Compound  Theory  Inverse range of the screening [Å⁻¹]
wurtz-stannite Cu$_{2}$CdSiS$_{4}$  a fit to the RPA's screening (on r2SCAN's bands)  1.29